Computed values

| Formula | Symmetry | Case | experiment | Method | Remark | Result |
|---|---|---|---|---|---|---|
| Cu2TiTe3 | C2/m | gap: HSE06, wavelength: 248, period: 100, width: 30, height: 200 | - | r2SCAN+rVV10, with independent particles | - | film's refractive index n at 248 nm 2.52; film's extinction coefficient k at 248 nm 1.66 |
| MgZn2Se3 | Cc | N on Se's site, site 4a at 0.37 0.41 0.12, in the growth that favours it most | - | r2SCAN with HSE06 band edges | further charges may be stable | formation energy with Fermi level at valence band top (charge +1) 3.33 eV; formation energy with Fermi level at valence band top (charge 0) 2.65 eV; formation energy with Fermi level at valence band top (charge -1) 3.01 eV |
| Ni3Ba2F10 | #12 | 300 K | - | r2SCAN+U | - | lattice thermal conductivity within one 100 nm grain (a) 1.3 W/(m K); lattice thermal conductivity within one 100 nm grain (b) 1.5 W/(m K); lattice thermal conductivity within one 100 nm grain (c) 1.1 W/(m K) |
| MoSeS | #164 | - | - | r2SCAN+rVV10 | - | mean phonon frequency (Mo) 238 cm-1; mean phonon frequency (Se) 193 cm-1; mean phonon frequency (S) 313 cm-1 |
| NiAs-type MgTe | #194 | (11-20) biaxial strain, ε = +3% | - | DFT-PBEsol | - | lowest optical phonon at the zone centre (negative if imaginary) 84.47 cm⁻¹; mean electronic relative permittivity 9.127; long-wavelength refractive index (mean over directions) 3.021 |
| ZrO2 | #137 | - | density 6.1 g/cm³ (tetragonal); ZrO2 (phase not stated): cohesive energy 7.7 eV per atom (heat of atomization, solid oxide) | DFT-r2SCAN | - | density 6.03 g/cm³; energy above competing phases 27 meV/atom; cohesive energy 7.51 eV/atom |
| Sc2AsSb | #166 | - | - | PET-OMat-S (machine-learned potential) | - | energy of formation -1.14 eV per atom |
| AuAg3Pd12 | #123 | - | - | DFT-r2SCAN | - | volume 15.5 Å³ per atom |
| amorphous TiO2 | - | S on Ti's site, mean over sites | - | DFT-HSE06 | this method missed its lab check; a learned potential made the glass | vertical level above valence band (charge 0 to +1) 0.26 eV; vertical level below conduction band (charge 0 to +1) 3.98 eV |
| pyrite-type SnO2 | - | ε = +1% along [111], all other strain components zero | - | DFT-HSE06 | - | lowest optical phonon at the zone centre (negative if imaginary) 115.6 cm⁻¹ |
| CuPdRhV | #99 | - | - | DFT-r2SCAN | - | energy of formation -0.24 eV per atom |
| Al3AgTi2 | #166 | - | - | DFT-r2SCAN | - | permittivity at 633 nm (ε1) -1.5; permittivity at 633 nm (ε2) 19 |
| InZnZr4(110) slab | #12 | d_slab = 14.5 Å | - | DFT-r2SCAN | - | mean distance to the nearest neighbour 2.894 Å; distance between the film's outermost nuclei 12.28 Å; shortest distance between two atoms 2.820 Å |
| TaNbNi2Si2 | Pmn21 | at 16 GPa | - | DFT-PBEsol | - | volume 12.4 Å³ per atom |
| orthorhombic VInO4 | - | V 2p3/2 level | - | DFT-HSE06 | - | binding energy from the valence band top 513.88 eV |
| Pd2TaHf3 | #99 | - | - | DFT-PBEsol | doubtful: two programs disagree under PBEsol | resistivity times mean free path, ρλ (along c) 21.48 10⁻¹⁶ Ω m² |
| MgGa2S3Se | P1 | - | - | SevenNet-l3i5 (machine-learned potential) | - | lowest optical phonon at the zone centre (negative if imaginary) 90.11 cm⁻¹ |
| zinc-blende InP | F-43m | Mg on In's site next to Si on In's site | - | DFT-HSE06 | shallow levels aren't counted | only stable charge 0 e |
| Ni2ScGe2 | #139 | - | - | SevenNet-0 (machine-learned potential) | - | bulk modulus 128 GPa |
| RbCuMnBr6 | C2 | - | - | r2SCAN+U+rVV10 shifted to the HSE06 gap | - | refractive index at 589 nm (at 26° from a) 1.59; refractive index at 589 nm (at 33° from c) 2.20; refractive index at 589 nm (at 3° from b) 2.38 |
| In3ZnBa | #107 | Hg incorporated on the Zn sublattice (Hg_Zn), 1 out of 5 | - | DFT-r2SCAN | - | lattice constant a 4.818 Å; lattice constant c 12.00 Å; mean distance from the doped site to its 5 nearest neighbours 2.915 Å; change in volume per atom 1.435 % |
| Al2Ga3V4 | #12 | - | - | DFT-r2SCAN | - | mean Bader basin volume (V) 12.8 Å³; mean Bader basin volume (Ga) 17.8 Å³; mean Bader basin volume (Al) 12.9 Å³ |
| Zn5Ir2Ca | #71 | - | - | DFT-r2SCAN | - | reflectance (450 nm) 55 %; reflectance (550 nm) 59 %; reflectance (633 nm) 57 %; reflectance (650 nm) 57 % |
| NaMg2RuH7 | P63/mmc | - | - | DFT-r2SCAN | - | electron mass (in the ab plane) 0.71 m_e; electron mass (along c) 1.2 m_e |
| Nb2CoP | P21/m | - | - | DFT-r2SCAN | - | log moment slope with log volume 3.36; hydrostatic bulk modulus 224 GPa |
| InY3O6 | #148 | 300 K | - | DFT-r2SCAN | - | lattice thermal conductivity 12 W/(m K); isotopically pure lattice thermal conductivity 12 W/(m K); lattice thermal conductivity in 100 nm grains 6.4 W/(m K); lattice thermal diffusivity 5.3 mm²/s; isochoric heat capacity 2.31 MJ/(m³ K); heat capacity weighted anharmonic linewidth percent of frequency 1.5 |
| GaZn2La | #38 | - | - | DFT-r2SCAN | - | elastic constant (C11) 120 GPa; elastic constant (C12) 55.5 GPa; elastic constant (C13) 20.3 GPa; elastic constant (C22) 130 GPa; elastic constant (C23) 30.4 GPa; elastic constant (C33) 151 GPa |
| Pb5S2SeTe2 | #44 | - | - | DFT-PBEsol | without LO-TO splitting | top optical phonon 187 cm⁻¹ |
| Cs4HfTe4 | I-42m | - | - | r2SCAN+rVV10 | - | hole mass (in the ab plane) 4.1 m_e; hole mass (along c) 2.2 m_e |
| MoWTe2Se2 | #187 | - | - | r2SCAN+rVV10 | - | electrons per atom (filled shells, Te 5p) 4.1; band centre from the valence band top (filled shells, Te 5p) -3.30 eV; electrons per atom (filled shells, Se 4p) 4.2; band centre from the valence band top (filled shells, Se 4p) -3.83 eV |
| Sn3Ge8Pb | #156 | (11-20) biaxial strain, ε = -1.5% | - | DFT-PBEsol | - | lowest optical phonon at the zone centre (negative if imaginary) 22.58 cm⁻¹ |
| GaAgP2Se6 | #163 | - | - | r2SCAN+rVV10 | without LO-TO splitting | top optical phonon 465 cm⁻¹ |